DFT results

rock-salt YS (Fm-3m) by DFT-PBEsol → conventional cell volume 162.6 Å³, number of formula units Z 4, volume per atom 20.32 Å³